DFT results

crystal	space group	system	method	remark	E_form [eV]
CdRhF6	R-3	neutral Rh self-interstitial, 32-atom simulation cell, with respect to the elemental phases	r2SCAN+rVV10	-	-0.43
K2SrSnBr6	R3	neutral K self-interstitial, 30-atom simulation cell, with respect to the elemental phases	DFT (LDA)	doubtful: it includes the strain energy of another functional's geometry	-0.45
Ti6BP2	P-62m	neutral P vacancy, 27-atom cell, from the pure elements	r2SCAN+D3(BJ)-ATM	-	5.39
orthorhombic Mn2B	-	neutral vacancy on the B sublattice, B-rich	DFT-r2SCAN	-	1.73
Cs2RbAlCl6	Fm-3m	neutral Cl self-interstitial, 30-atom simulation cell, with respect to the elemental phases	N12	doubtful: it includes the strain energy of another functional's geometry	0.95
MgHg2Zn3Te6	P3m1	neutral vacancy on the Te sublattice (site 5 of 6), 48-atom simulation cell, with respect to the elemental phases	r2SCAN+SOC	doubtful: it includes the strain energy of another functional's geometry	2.06
Zr4NbCN4	R-3m	neutral Nb antisite on the Zr site (next to 3 C and 3 N), 30-atom simulation cell, with respect to the elemental phases	SevenNet-l3i5 (machine-learned potential)	-	1.05
Hf2TiO6	P42/mnm	neutral vacancy on the Ti sublattice, Ti-rich	DFT-r2SCAN	-	15.75
Sc2CoGa	Fm-3m	neutral vacancy on the Co sublattice, 32-atom simulation cell, with respect to the elemental phases	DFT-PBEsol	not the ground state	0.83
Sr2Zn6Sn3	P31m	neutral vacancy on the Zn sublattice (8-fold site), 33-atom simulation cell, with respect to the elemental phases	PET-OMat-S (machine-learned potential)	-	0.67
Ag7Sn	Fm-3m	neutral vacancy on the Sn sublattice, 32-atom simulation cell, Sn-rich chemical potentials	DFT-r2SCAN	-	0.99
BeScAlO4	Pnma	neutral vacancy on the O sublattice, O-rich	DFT-r2SCAN	-	7.32
Sc4AgZnGa2	R-3m	neutral vacancy on the Ga sublattice, 32-atom simulation cell, with respect to the elemental phases	DFT (LDA)	doubtful: it includes the strain energy of another functional's geometry	2.62
Sr2GeSe4	Ama2	neutral Ge vacancy, Ge-rich	r2SCAN+rVV10	ends as Se on Ge's site beside a vacancy of Se	3.23
Mo2Ir3Co3	Pm	neutral Co-on-Ir antisite (site 1 of 3), 32-atom cell, from the pure elements	DFT-PBEsol	-	0.51
Y5NiPb3	P63/mcm	neutral vacancy on the Ni sublattice, 36-atom simulation cell, with respect to the elemental phases	DFT-PBEsol	-	0.27